{"formula": "ScNb2O6", "sg": "P21/c", "xc": "r2SCAN", "magnetization M [μB per atom]": 0.00}
{"formula": "Sr6ZnAl", "sg": "Cmmm", "xc": "HSEsol", "calculated band gap [eV]": 0.00}